First-principles data

HSE gives Pb3STe2 in Immm (-1.5% biaxial strain in the (010) plane) a longest Pb–X distance (X = first-shell neighbor) of 3.215 Å and a strain component in the direction normal to (010) of 0.245 %.